DFT results

CaMn2GeN4 in P1, no. 1 / r²SCAN / enthalpy of formation: -0.63 eV/atom
gadolinium sulfide Gd10S19 in P42/n, no. 86 / r²SCAN / formation energy relative to the convex hull: 0.0 meV per atom / energy of cohesion: 5.37 eV/atom / volumetric mass density: 5.95 g/cm^3
NbTeS4 in P-1, no. 2 / r²SCAN+rVV10 / monolayer EA: 4.71 eV / out-of-plane distance between a layer's outermost nuclei: 3.79 angstrom / basal spacing of the crystal: 5.55 angstrom / minimum interatomic separation between neighbouring layers: 3.34 angstrom
lanthanum yttrium neptunium oxide LaY2NpO8 in P2/m, no. 10 / r²SCAN / shortest Np–O bond length: 2.07 angstrom / shortest Y–O bond length: 2.24 angstrom / shortest La–O bond length: 2.37 angstrom
PtAgZn4 in C2/m / r²SCAN / reflectance (λ = 450 nm): 56 % / reflectance (λ = 550 nm): 65 % / reflectance (λ = 633 nm): 67 % / reflectance (λ = 650 nm): 67 %
YPdPb intermetallic in P-62m, no. 189 / r²SCAN / enthalpy of formation: -0.81 eV/atom
ordered AgAlTe0.5S1.5 in C2, no. 5, point defect V_{Ag} / r²SCAN with HSE06 band edges (remark: further charges may be stable) / zero-phonon line (ZPL) for electron capture at q = 0: 2.05 eV / structural relaxation energy after a defect of charge 0 captures an electron: 0.25 eV / mean phonon energy of the q → q − 1 electron-capture transition with q = 0: 35 meV / lower limit on the Huang–Rhys factor for electron capture by a center of charge 0: 7.2 / classical barrier for nonradiative electron capture in the 0 charge state: 3.18 eV / Eem (radiative e⁻ capture, initial charge 0): 1.80 eV
Ni5GeSe2 in I4/mmm, no. 139 / HSE06 / highest Ni on-site moment magnitude within atom-centered spheres: 0.57 μB
rubidium manganese indium bromide Rb3MnIn3Br8 in R-3m, no. 166 / r²SCAN+U+rVV10 / in-plane (ab) electron effective mass: 0.49 m_0 / electron mass parallel to the c-axis: 1.7 m_0
C12H24N3O12Tb in R3, no. 146 / r²SCAN+rVV10 / shortest H–O bond length: 0.99 angstrom / shortest N–H bond length: 1.02 angstrom / shortest H–C bond length: 1.09 angstrom / shortest C–O bond length: 1.25 angstrom / shortest Tb–O bond length: 2.33 angstrom
cubic Laves phase NdIr2 / r²SCAN / Nd 5d orbital occupancy per atom: 2.3 / band center ε_5d − EF of occupied Nd states: -2.96 eV / Ir 5d orbital occupancy per atom: 7.9 / band center ε_5d − EF of occupied Ir states: -2.80 eV
Sc5Ge2As in I4/mcm, no. 140 / r²SCAN / enthalpy of formation: -0.93 eV/atom
Ta5W3 intermetallic in P4/mmm, no. 123 / r²SCAN / bulk modulus: 239 GPa
Mg8CuZn4 intermetallic in I4/m, no. 87 / r²SCAN / G: 20.8 GPa / tensile modulus: 54.6 GPa / Poisson's ratio (μ): 0.32 / volumetric mass density: 3.55 g/cm^3 / inverse volume compressibility: 49.2 GPa / elastic anisotropy (universal index): 1.4
Mg14CdZnO16 in P4/mmm, at 600 K / r²SCAN / cubic force at classical thermal amplitudes (% of harmonic): 17 / four-phonon share of heat-carrying phonon scattering in per cent: 9
titanium tin oxide Ti7Sn3O20 in Cmmm, no. 65, n-type conduction / r²SCAN + spin-orbit coupling / peak relaxation-time-normalized power factor at room temperature: 5.2 ×10¹⁰ W/(m K² s) / peak relaxation-time-normalized power factor at 600 K: 12 ×10¹⁰ W/(m K² s) / peak relaxation-time-normalized power factor at 900 K: 18 ×10¹⁰ W/(m K² s)
magnesium selenide MgSe in P42/mnm, no. 136 / r²SCAN+rVV10 / formation energy relative to the convex hull: 53 meV per atom / energy of cohesion: 3.68 eV/atom / volumetric mass density: 3.16 g/cm^3; vs lab value: MgSe (phase not stated): cohesive energy = 662 kJ/mol (heats of formation), density = 4.21 g/cm³
Be2AlPN4 in Pnma / AFQMC on the volume (with the RPA's size correction) / auxiliary-field QMC bulk modulus B: 202 GPa / AFQMC equilibrium volume: 8.64 Å^3/atom / AFQMC volume correction: 0.5 %
BaSr8Ca4 intermetallic in I4/m, no. 87 / r²SCAN / volumetric mass density: 2.42 g/cm^3 / ΔE vs. competing phases: 18 meV per atom / energy of cohesion: 1.90 eV/atom / DOS at EF: 0.44 per eV per atom
V2NiPt3 intermetallic in Pmm2, no. 25 / r²SCAN / volumetric mass density: 15.1 g/cm^3
aluminum selenide Al2Se3 in Cc, no. 9, point defect Se_{Al}, site 4a at 0.03 0.25 0.5 / r²SCAN+rVV10 with HSE06 band edges / N_unpaired (q = +3): 0.00 / N_unpaired (q = +1): 0.00 / N_unpaired (q = 0): 1 / N_unpaired (q = -1): 0.00 / N_unpaired (q = -2): 1 / N_unpaired (q = -3): 0.00
BaAg6Zn2 intermetallic in P4/mmm, no. 123 / r²SCAN / principal component of the electric field gradient at the barium site: -2.22 ×10²¹ V/m² / Ba-site field-gradient asymmetry parameter: 0.00 / magnitude of e²qQ/h at the Ba site: 12.6 MHz / highest NQR transition frequency for Ba: 6.32 MHz / principal component of the electric field gradient at the zinc site: -2.09 ×10²¹ V/m² / Zn-site field-gradient asymmetry parameter: 0.00
monoclinic ZrO2 in P21/c, no. 14 / r²SCAN / largest principal value of the lattice thermal conductivity tensor at room temperature calculated with the r²SCAN functional: 11.65 W/m-K
Cu3TaTe3Se in R3m, no. 160, temperature: 600, bands: hse06, carriers: electrons, doping: 19 / perturbation theory (r²SCAN) / optical dielectric constant (AMSET input): 8.0